First-principles data

Within r²SCAN, Hf2Pd3Zn2 in C2/m is found to have an E above hull of 69 meV per atom, an atomization energy per atom of 4.58 eV/atom, a DOS at the Fermi level of 0.41 per eV per atom, an unrenormalised electronic heat capacity coefficient of 6.72 mJ/(mol K²), a volumetric mass density of 11.42 g cm⁻³ and a formation enthalpy with spin-orbit coupling of -0.582 eV/atom.
rhombohedral Ca₃Ag₇Ga₂ in R3̄m was studied in r²SCAN, where its E above hull equals 67 meV per atom, its atomization energy per atom equals 2.92 eV/atom, its DOS at the Fermi level equals 0.44 per eV per atom, its unrenormalised electronic heat capacity coefficient equals 12.5 mJ/(mol K²) and its volumetric mass density equals 6.73 g cm⁻³.